According to r2SCAN+rVV10, ZrSe2 in P-6m2 (layer: kind 1 of 3) has an E$_{vac}$ − E$_{CBM}$ (monolayer) of 5.58 eV, a layer thickness between outermost atomic planes of 3.35 Å, a relaxation strain of the exfoliated layer of -1.2 %, an interlayer d-spacing of the bulk of 6.42 Å and a distance of closest approach between atoms of different layers of 3.79 Å.